{"formula": "GaGeO3", "sg": "P-31m", "case": "missing oxygen atom (v(O)), in the growth that favours it most", "xc": "r2SCAN with HSE06 band edges", "ΔHf (EF = E_VBM + Eg/2) [eV]": 1.44}
{"formula": "Mg2GaPN4", "sg": "Pmn2_1", "case": "lithium substitutional on magnesium (Li(Mg)), in the growth that favours it most", "xc": "r2SCAN with HSE06 band edges", "remark": "further charges may be stable", "ΔHf (EF = E_VBM + Eg/2) [eV]": 0.73}
{"formula": "trigonal YOF", "case": "missing fluorine atom (v(F)), in the growth that favours it most", "xc": "r2SCAN with HSE06 band edges", "remark": "further charges may be stable", "ΔHf (EF = E_VBM + Eg/2) [eV]": -1.37}
{"formula": "Cu2HgSiTe2Se2", "sg": "C2", "case": "missing mercury atom (v(Hg)), in the growth that favours it most", "xc": "r2SCAN+rVV10 with HSE06 band edges", "remark": "further charges may be stable", "ΔHf (EF = E_VBM + Eg/2) [eV]": 0.63}
{"formula": "Cd2B2O5", "sg": "P-1", "case": "oxygen self-interstitial (O(i)), in the growth that favours it most", "xc": "r2SCAN with HSE06 band edges", "ΔHf (EF = E_VBM + Eg/2) [eV]": 2.14}
{"formula": "Cd4Te3Se", "sg": "P-43m", "case": "tellurium-on-cadmium antisite defect (Te(Cd)), in the growth that favours it most", "xc": "r2SCAN+rVV10 with HSE06 band edges", "ΔHf (EF = E_VBM + Eg/2) [eV]": 1.48}
{"formula": "lutetium gallium sulfide Lu5GaS9", "sg": "P-1", "case": "missing lutetium atom (v(Lu)), site 2i at 0.25 0.49 0.01, in the growth that favours it most", "xc": "r2SCAN with HSE06 band edges", "remark": "further charges may be stable", "ΔHf (EF = E_VBM + Eg/2) [eV]": 2.21}
{"formula": "stibnite Sb2S3", "case": "aluminum substitutional on antimony (Al(Sb)), site 4c at 0.35 0.25 0.96, in the growth that favours it most", "xc": "r2SCAN+rVV10 with HSE06 band edges", "remark": "further charges may be stable", "ΔHf (EF = E_VBM + Eg/2) [eV]": 0.68}
{"formula": "(H3O)LiSO4", "sg": "Pna2_1", "case": "missing hydrogen atom (v(H)), site 4a at 0.01 0.18 0.48, in the growth that favours it most", "xc": "r2SCAN with HSE06 band edges", "remark": "further charges may be stable", "ΔHf (EF = E_VBM + Eg/2) [eV]": -0.60}
{"formula": "beta-PbO", "sg": "Pbcm", "case": "lead self-interstitial (Pb(i)), in the growth that favours it most", "xc": "r2SCAN+rVV10 with HSE06 band edges", "remark": "further charges may be stable", "ΔHf (EF = E_VBM + Eg/2) [eV]": 2.63}
{"formula": "TeSeO4", "sg": "Cc", "case": "chlorine substitutional on oxygen (Cl(O)), site 4a at 0.5 0.25 0.82, in the growth that favours it most", "xc": "r2SCAN with HSE06 band edges", "ΔHf (EF = E_VBM + Eg/2) [eV]": 1.72}
{"formula": "Hg2As3Br", "sg": "C2/c", "case": "missing bromine atom (v(Br)), in the growth that favours it most", "xc": "r2SCAN+rVV10 with HSE06 band edges", "ΔHf (EF = E_VBM + Eg/2) [eV]": 0.36}
{"formula": "strontium copper zinc oxide Sr9Cu2Zn4O14", "sg": "C2/m", "case": "iron substitutional on zinc (Fe(Zn)), site 4i at 0.39 0 0.8, in the growth that favours it most", "xc": "r2SCAN with HSE06 band edges", "ΔHf (EF = E_VBM + Eg/2) [eV]": 0.41}
{"formula": "Ti2Ni2AlBi", "sg": "I-42d", "case": "O on Bi's site, in the growth that favours it most", "xc": "r2SCAN with HSE06 band edges", "ΔHf (EF = E_VBM + Eg/2) [eV]": 5.31}
{"formula": "Ag2SnTeSe2", "sg": "Cmc21", "case": "Sb on Sn's site, in the growth that favours it most", "xc": "r2SCAN+rVV10 with HSE06 band edges", "ΔHf (EF = E_VBM + Eg/2) [eV]": 0.61}
{"formula": "silver magnesium gallium selenide AgMgGaSe3", "sg": "Cm", "case": "interstitial hydrogen atom (H(i)), in the growth that favours it most", "xc": "r2SCAN+rVV10 with HSE06 band edges", "ΔHf (EF = E_VBM + Eg/2) [eV]": 1.45}
{"formula": "elpasolite Cs2F6NaSc", "case": "Sc-on-Na antisite defect, at the allowed chemical potentials that minimize its formation energy", "xc": "r2SCAN with HSE06 band edges", "ΔHf (EF = E_VBM + Eg/2) [eV]": -3.73}
{"formula": "Sc2(CN2)3", "sg": "R-3c", "case": "Mg on Sc's site, in equilibrium with the phases into which the crystal would decompose", "xc": "r2SCAN with HSE06 band edges", "remark": "further charges may be stable", "ΔHf (EF = E_VBM + Eg/2) [eV]": 0.85}
{"formula": "half-Heusler ScAuSn", "sg": "F-43m", "case": "tin self-interstitial (Sn(i)), in the growth that favours it most", "xc": "r2SCAN with HSE06 band edges", "remark": "further charges may be stable", "ΔHf (EF = E_VBM + Eg/2) [eV]": 3.52}
{"formula": "Hg2P3Cl", "sg": "C2/c", "case": "Cl vacancy, in the growth that favours it most", "xc": "r2SCAN with HSE06 band edges", "ΔHf (EF = E_VBM + Eg/2) [eV]": 0.18}
{"formula": "chalcopyrite ZnSnP2", "sg": "I-42d", "case": "lithium substitutional on zinc (Li(Zn)), in the growth that favours it most", "xc": "r2SCAN with HSE06 band edges", "ΔHf (EF = E_VBM + Eg/2) [eV]": 0.44}
{"formula": "C9H7NO4Zn", "sg": "C2/c", "case": "sulfur substitutional on oxygen (S(O)), site 8f at 0.21 0.01 0.3, in equilibrium with the phases into which the crystal would decompose", "xc": "r2SCAN+rVV10 with HSE06 band edges", "ΔHf (EF = E_VBM + Eg/2) [eV]": 1.62}
{"formula": "Ta2FePtSn2", "sg": "I-42d", "case": "Sb on Sn's site, in the growth that favours it most", "xc": "r2SCAN with HSE06 band edges", "remark": "further charges may be stable", "ΔHf (EF = E_VBM + Eg/2) [eV]": 0.31}
{"formula": "Sr7GeN6", "sg": "Pbcn", "case": "Ge vacancy, in equilibrium with the phases into which the crystal would decompose", "xc": "r2SCAN with HSE06 band edges", "ΔHf (EF = E_VBM + Eg/2) [eV]": 3.42}